Simulation summary

crystal & space group & functional & conventional cell volume (hexagonal axes) [Å³] & number of atoms in the cell \\
\hline
magnesite (magnesium carbonate) & R$\bar{3}$c & PET-MAD-S 1.6+D3(BJ) (machine-learned potential) & 275.4 & 30 \\